Within HSE06, In incorporated on the Hf sublattice complexed with Mg incorporated on the Hf sublattice in monoclinic HfO₂ (space group P2₁/c, No. 14) is found to have a metastable double acceptor level (-/2-) above E_v of 2.17 eV, a metastable double acceptor level (-/2-) below E_c of 3.52 eV, a metastable triple acceptor level (2-/3-) above E_v of 1.32 eV and a metastable triple acceptor level (2-/3-) below E_c of 4.36 eV.
Within HSE06, Ca incorporated on the Zr sublattice complexed with F incorporated on the O sublattice in monoclinic ZrO₂ (remark: the host may rearrange around Ca_Zr–F_O(+1)) is found to have a metastable donor level (+/0) above E_v of 1.54 eV and a metastable donor level (+/0) below E_c of 3.67 eV.
Ca incorporated on the Ga sublattice complexed with a vacant O site in beta-Ga₂O₃ (space group C2/m, No. 12) was studied in HSE06, where its metastable donor level (+/0) above E_v equals 3.49 eV, its metastable donor level (+/0) below E_c equals 0.70 eV, its metastable acceptor level (0/-) above E_v equals 2.55 eV and its metastable acceptor level (0/-) below E_c equals 1.63 eV.
Within HSE06, Be incorporated on the Al sublattice complexed with Be incorporated on the Al sublattice in wurtzite AlN (space group P6₃mc, No. 186) is found to have a metastable acceptor level (0/-) above E_v of 0.88 eV and a metastable acceptor level (0/-) below E_c of 4.72 eV.